At the MACE-MPA-0 (machine-learned potential) level, the rhombohedral Ir<sub>3</sub>Co(11-20) surface [R-3m] (8.0 Å thick) shows a surface formation energy of 2.67 J/m^2.
At the DFT-r2SCAN level, the orthorhombic Sc<sub>4</sub>Pt<sub>7</sub>Si<sub>2</sub>(110) surface [Pbam] shows a surface formation energy of 1.94 J/m^2.
At the DFT-r2SCAN level, the tetragonal Li<sub>2</sub>BaSiS<sub>4</sub>(001) surface [I-42m] shows a surface formation energy of 0.59 J/m^2.
According to DFT-r2SCAN, the orthorhombic Ni<sub>7</sub>Ge<sub>4</sub>(010) surface [Imm2] (non-spin-polarized) has a surface formation energy of 1.58 J/m^2.
At the DFT-r2SCAN level, the C15 LuRh<sub>2</sub>(311) surface (half a plane of Rh termination above Lu) shows a surface formation energy of 2.00 J/m^2.
According to r2SCAN+rVV10, the orthorhombic ordered Sr<sub>0.75</sub>Ca<sub>0.25</sub>S(201) surface [Cmmm] has a surface formation energy of 0.57 J/m^2.
At the DFT-r2SCAN level, the orthorhombic Sc<sub>3</sub>BO<sub>6</sub>(100) surface [Pnma] shows a surface formation energy of 1.49 J/m^2.
According to DFT-r2SCAN, the tetragonal Ti<sub>4</sub>MnAl<sub>3</sub>(100) surface [P4/mmm] has a surface formation energy of 2.00 J/m^2.
At the r2SCAN+rVV10 level, the monoclinic KSbTeSe(100) surface [P2<sub>1</sub>/c] shows a surface formation energy of 0.16 J/m^2.
At the r2SCAN+rVV10 level, the tetragonal Ba<sub>2</sub>Ca<sub>2</sub>Bi<sub>2</sub>O(001) surface [I4/mmm] (Ba termination above Bi) shows a surface formation energy of 0.37 J/m^2.
At the DFT-r2SCAN level, the (001) surface of Ba2Ag6As5 [I4/mmm] shows a surface formation energy of 0.46 J/m^2.
According to r2SCAN+rVV10, the monoclinic SnS<sub>2</sub>O<sub>6</sub>F<sub>2</sub>(10-1) surface [P2<sub>1</sub>/c] has a surface formation energy of 0.26 J/m^2.
At the DFT-HSE06 level, the tetragonal Pd<sub>5</sub>Ag(101) surface [P4/mmm] (10.7 Å thick) (remark: doubtful: it includes the strain energy of another functional's geometry) shows a surface formation energy of 1.39 J/m^2.
At the rev-vdW-DF2 level, the tetragonal Ir<sub>5</sub>ZnAl<sub>4</sub>(110) surface [P4/mmm] (8.4 Å thick) (remark: doubtful: it includes the strain energy of another functional's geometry) shows a surface formation energy of 2.34 J/m^2.
At the r2SCAN+rVV10 level, the (201) surface of YSb3Se6 [P21/m] (remark: perhaps lowered by a distortion) shows a surface formation energy of 0.36 J/m^2.
At the DFT-r2SCAN level, the (0001) surface of WB4 [P63/mmc] (ending in B over B and W) shows a surface formation energy of 4.29 J/m^2.
According to DFT-r2SCAN, the cubic CsAuSn<sub>2</sub>(100) surface [Fd-3m] has a surface formation energy of 0.27 J/m^2.
According to DFT-r2SCAN, the trigonal TiNb<sub>3</sub>Al<sub>2</sub>C<sub>2</sub>(01-11) surface [P3m1] has a surface formation energy of 2.36 J/m^2.
At the DFT-r2SCAN level, the (100) surface of Hg2SnSiAs4 [I-4] (12.0 Å film) shows a surface formation energy of 0.54 J/m^2.
At the DFT-r2SCAN level, the cubic ErZr<sub>3</sub>Ru<sub>4</sub>(321) surface [Im-3m] shows a surface formation energy of 2.33 J/m^2.
According to DFT-r2SCAN, the (150) surface of Cs3TlSc2Te6 [C2/c] has a surface formation energy of 0.12 J/m^2.
At the r2SCAN+rVV10 level, the (001) surface of TlHP2O7 [P21/c] shows a surface formation energy of 0.57 J/m^2.
According to DFT-PBEsol, the tetragonal Ti<sub>4</sub>NbN<sub>4</sub>(100) surface [I4/m] (10.0 Å thick) has a surface formation energy of 2.52 J/m^2.
According to DFT-r2SCAN, the hexagonal Lu<sub>5</sub>Ga<sub>3</sub>(10-10) surface [P6<sub>3</sub>/mcm] has a surface formation energy of 1.33 J/m^2.